Calculated properties

We ran HSE06 on the random-alloy phase of AgGa(Te1−xSx)2 (x = 0.375) [I-42d, no. 122] and found that its calculated bandgap energy is 1.4 eV.